Ag6InBi (space group P-6m2) by DFT-r2SCAN → bare Drude plasma energy 5.61 eV, smallest principal Drude plasma energy ħω_p 5.48 eV, lowest bulk plasmon energy 9.79 eV, localized surface plasmon resonance quality factor −ε_1/ε_2 at 633 nm 1.2, absorptance averaged over the solar spectrum in the opaque limit 26 %, visible light transmittance of a 10 nm film 27 %
SrPtN (space group P4/mmm) by DFT-r2SCAN → bare Drude plasma energy 5.38 eV, smallest principal Drude plasma energy ħω_p 1.83 eV, lowest bulk plasmon energy 4.01 eV, threshold photon energy ħω_ib for interband absorption 0.79 eV, width of the transparent window on the high-energy side of the plasmon 0.00 eV, localized surface plasmon resonance quality factor −ε_1/ε_2 at 633 nm 0.54
Ir2AuSn4 (space group R-3m) by DFT-r2SCAN → bare Drude plasma energy 5.59 eV, smallest principal Drude plasma energy ħω_p 3.93 eV, lowest bulk plasmon energy 16.06 eV, absorptance averaged over the solar spectrum in the opaque limit 41 %, visible light transmittance of a 10 nm film 28 %, energy width ΔE of the hyperbolic window 0.00 eV
NdZn11 (space group I41/amd) by DFT-r2SCAN → bare Drude plasma energy 3.91 eV, smallest principal Drude plasma energy ħω_p 3.71 eV, lowest bulk plasmon energy 12.63 eV, absorptance averaged over the solar spectrum in the opaque limit 34 %, visible light transmittance of a 10 nm film 8 %, energy width ΔE of the hyperbolic window 0.00 eV
CaMg2Rh2 (space group P4/mbm) by DFT-r2SCAN → bare Drude plasma energy 3.57 eV, smallest principal Drude plasma energy ħω_p 2.95 eV, lowest bulk plasmon energy 6.59 eV, localized surface plasmon resonance quality factor −ε_1/ε_2 at 633 nm 0.05, absorptance averaged over the solar spectrum in the opaque limit 44 %, visible light transmittance of a 10 nm film 29 %
CaNiZn (space group Imma) by DFT-r2SCAN → bare Drude plasma energy 4.61 eV, smallest principal Drude plasma energy ħω_p 3.93 eV, lowest bulk plasmon energy 11.39 eV, localized surface plasmon resonance quality factor −ε_1/ε_2 at 633 nm 0.39, absorptance averaged over the solar spectrum in the opaque limit 34 %, visible light transmittance of a 10 nm film 31 %
Ni7GeSb2 (space group I4/mmm) by DFT-r2SCAN → bare Drude plasma energy 3.47 eV, smallest principal Drude plasma energy ħω_p 3.32 eV, lowest bulk plasmon energy 17.33 eV, localized surface plasmon resonance quality factor −ε_1/ε_2 at 633 nm 0.65, absorptance averaged over the solar spectrum in the opaque limit 36 %, visible light transmittance of a 10 nm film 30 %
LaAuSnS (space group R-3m) by r2SCAN+rVV10 → bare Drude plasma energy 3.42 eV, smallest principal Drude plasma energy ħω_p 0.74 eV, lowest bulk plasmon energy 10.87 eV, absorptance averaged over the solar spectrum in the opaque limit 52 %, visible light transmittance of a 10 nm film 36 %, energy width ΔE of the hyperbolic window 0.39 eV